Calculations on LuOH (space group R-3m) with MS0 yield a cell volume V (hexagonal axes) of 209.2 Å³ and a number of atoms in the cell of 18.

Calculations on Fe3Co2Pd (space group P4/mmm) with EAM (force field) (remark: doubtful: it relaxed to a cell whose proportions differ from the given one's by over 8%) yield a cell volume of 71.50 Å³ and a number of atoms in the cell of 6.

Calculations on W3Sn (space group Pm-3n) with PET-OMAD-S (machine-learned potential) yield a unit-cell volume (8 atoms) of 132.1 Å³.

Calculations on rhombohedral bismuth triiodide with r2SCAN+D3(BJ) yield a unit cell volume (hexagonal axes) of 1046 Å³, a number of formula units Z of 6 and a volume per atom of 43.57 Å³.

With HSE06, we obtain for Cs2SnPbSe6 (space group P1) (remark: doubtful: it relaxed to a cell whose proportions differ from the given one's by over 8%) a cell volume of 380.3 Å³ and a number of formula units Z of 1.

With PET-OMat-S (machine-learned potential), we obtain for HfTi3Si4 (space group Pm) a volume of the unit cell (8 atoms) of 124.4 Å³.

With MACE-MPA-0 (machine-learned potential), we obtain for BaCuSnSb (space group Cmcm) a unit cell volume (Z = 4) of 449.5 Å³.

With SevenNet-l3i5 (machine-learned potential), we obtain for YNi3Au2 (space group P6/mmm) a cell volume V (6 atoms) of 99.16 Å³ and a volume per atom of 16.53 Å³.

With r2SCAN+D4, we obtain for CsRbHOCl (space group Cm) a volume of the unit cell of 264.5 Å³ and a number of atoms in the cell of 10.

Calculations on RhNi (space group I41/amd) with PBEsol yield a unit cell volume (Z = 4) of 96.55 Å³ and a volume per atom of 12.07 Å³.

Calculations on PbCd2Te3 (space group Pmn2_1) with HSE06 yield a conventional cell volume of 465.5 Å³ and a number of formula units Z of 2.

Calculations on Ag2ClI (space group I-42d) with optPBE-vdW yield a conventional cell volume of 512.4 Å³ and a number of formula units Z of 4.

Calculations on chalcopyrite lithium aluminum telluride with PBEsol yield a unit-cell volume (Z = 4) of 474.2 Å³.

Calculations on NaIn4Ru3O14 (space group C2) with r2SCAN yield a unit cell volume (Z = 2) of 524.5 Å³ and a volume per atom of 11.92 Å³.

With rev-vdW-DF2, we obtain for SnHg3S3Te (space group Pmm2) a unit cell volume of 194.5 Å³ and a number of formula units Z of 1.

With optB88-vdW, we obtain for Pt2CuAl2 (space group P3m1) a unit cell volume (Z = 1) of 81.23 Å³.

Calculations on Sc3SiS2 (space group Immm) with r2SCAN yield a conventional cell volume (12 atoms) of 224.4 Å³.

Calculations on CdFe2SiO6 (space group P-1) with PBE yield a conventional cell volume (Z = 2) of 256.6 Å³ and a volume per atom of 12.83 Å³.

Calculations on Li3NbO8 (space group I-42m) with PBEsol yield a unit cell volume of 252.4 Å³ and a number of formula units Z of 2.

With r2SCAN, we obtain for Sc3RhNi2 (space group P4/mmm) a unit cell volume (6 atoms) of 95.47 Å³.

With PBEsol, we obtain for HgCd3S2Te2 (space group P3m1) a unit-cell volume of 234.7 Å³, a number of formula units Z of 1 and a volume per atom of 29.34 Å³.

Calculations on Bi2SbS (space group R-3m) with optB88-vdW yield a conventional cell volume (hexagonal axes) of 355.3 Å³ and a number of formula units Z of 3.

Calculations on rock-salt lanthanum nitride with r2SCAN yield a unit cell volume (8 atoms) of 149.4 Å³.

Calculations on wurtzite BAs (space group P63mc) with GFN1-xTB (tight binding) yield a unit cell volume (Z = 2) of 52.26 Å³.